DFT results

Task: estimate the r2SCAN+rVV10 result for AgBiMgCl6 (space group P-31c).
Answer: formation energy -1.42 eV per atom

Q: What does DFT-PBEsol give for Y<sub>17</sub>Zr<sub>20</sub>N<sub>40</sub> (space group R3m)?
A: The volume is 13.3 Å³ per atom.

Task: estimate the r2SCAN shifted to the HSE06 gap result for Ti<sub>3</sub>SnO<sub>7</sub> (space group P2<sub>1</sub>/m).
Answer: refractive index at 589 nm (nearly perpendicular to the ab plane) 2.47, refractive index at 589 nm (along b) 2.54 and refractive index at 589 nm (at 3° from a) 2.59

Q: What does DFT-r2SCAN give for YTaFe (space group P4/nmm)?
A: The reflectance (450 nm) is 52 %, the reflectance (550 nm) is 52 %, the reflectance (633 nm) is 49 % and the reflectance (650 nm) is 50 %.